Simulation summary

Au2Ca (Fd-3m) by DFT (r2SCAN) -> volume of the unit cell 509.5 Å³, number of atoms in the cell 24
Sn3AsTe2 (C2/m) by DFT (PBEsol) (remark: doubtful: it relaxed to a cell whose proportions differ from the given one's by over 8%) -> volume of the conventional unit cell 338.2 Å³, number of atoms in the cell 12
Zr2GeSiO8 (P2/m) by rigid-ion Morse (force field) -> conventional cell volume 129.4 Å³, number of formula units Z 1, volume per atom 10.79 Å³
AlZn2NaSeS3 (Cm) by SCAN+rVV10 -> unit cell volume 343.2 Å³, number of atoms in the cell 16